At the r²SCAN with spin-orbit coupling in second variation level, MnNiAl2 (space group P4/mmm) shows an orbital moment mL of the most magnetic atom calculated with r²SCAN of 0.013 μ_B.
According to r²SCAN with spin-orbit coupling in second variation, Fe3 O6 Rh1 (space group R3) has an orbital moment mL of the most magnetic atom calculated with r²SCAN of 0.021 μ_B.